Within r2SCAN+rVV10, SrHg$_2$Cl$_6$ (No. 12) is found to have a m*$_{DOS}$,h of 2.2 m₀, a VB effective density of states at 300 K of 7.9e+19 cm⁻³ and an energy separation between the two highest valence bands of 0.00 eV.
Within r2SCAN+rVV10, HgH2S (C2/m) is found to have a m*$_{DOS}$,h of 1.7 m₀, a VB effective density of states at 300 K of 5.5e+19 cm⁻³ and an energy separation between the two highest valence bands of 1.20 eV.
ScOBr (No. 59) was studied in r2SCAN+rVV10, where its m*$_{DOS}$,h equals 5.1 m₀, its VB effective density of states at 300 K equals 2.9e+20 cm⁻³ and its energy separation between the two highest valence bands equals 0.00 eV.
Within r2SCAN+rVV10, Sb$_2$P$_4$O$_{13}$ (No. 15) is found to have a m*$_{DOS}$,h of 6.7 m₀, a VB effective density of states at 300 K of 4.3e+20 cm⁻³ and an energy separation between the two highest valence bands of 0.00 eV.
ZrSnF$_6$ (No. 13) was studied in r2SCAN+rVV10, where its m*$_{DOS}$,h equals 1.7 m₀, its VB effective density of states at 300 K equals 5.3e+19 cm⁻³ and its energy separation between the two highest valence bands equals 0.43 eV.
PdF$_2$ (No. 14) was studied in r2SCAN+rVV10, where its m*$_{DOS}$,h equals 3.4 m₀, its VB effective density of states at 300 K equals 1.6e+20 cm⁻³ and its energy separation between the two highest valence bands equals 0.09 eV.
Within r2SCAN+rVV10, PbInSe$_2$Br (No. 11) is found to have a m*$_{DOS}$,h of 2.2 m₀, a VB effective density of states at 300 K of 7.9e+19 cm⁻³ and an energy separation between the two highest valence bands of 0.12 eV.
Within r2SCAN+rVV10, KNbH$_2$Cl$_8$ (No. 2) is found to have a m*$_{DOS}$,h of 11 m₀, a VB effective density of states at 300 K of 9e+20 cm⁻³ and an energy separation between the two highest valence bands of 0.00 eV.
Within r2SCAN+U+rVV10, MnSnBr$_4$ (No. 12) is found to have a m*$_{DOS}$,h of 0.87 m₀, a VB effective density of states at 300 K of 2e+19 cm⁻³ and an energy offset ΔE to the next same-spin valence band of 0.32 eV.
Ni$_2$MnBr$_6$ (No. 12) was studied in r2SCAN+U+rVV10, where its m*$_{DOS}$,h equals 4.1 m₀, its VB effective density of states at 300 K equals 2.1e+20 cm⁻³ and its energy offset ΔE to the next same-spin valence band equals 0.11 eV.
Within r2SCAN+rVV10, GeN$_2$Br$_2$ (No. 12) is found to have a m*$_{DOS}$,h of 8.9 m₀, a VB effective density of states at 300 K of 6.7e+20 cm⁻³ and an energy separation between the two highest valence bands of 1.34 eV.
Tl2HfSb2O6 (C2/m) was studied in r2SCAN+rVV10, where its m*$_{DOS}$,h equals 0.98 m₀, its VB effective density of states at 300 K equals 2.5e+19 cm⁻³ and its energy separation between the two highest valence bands equals 1.56 eV.
Within r2SCAN+rVV10, AgReCl$_6$ (No. 12) is found to have a m*$_{DOS}$,h of 4.8 m₀, a VB effective density of states at 300 K of 2.6e+20 cm⁻³ and an energy offset ΔE to the next same-spin valence band of 0.01 eV.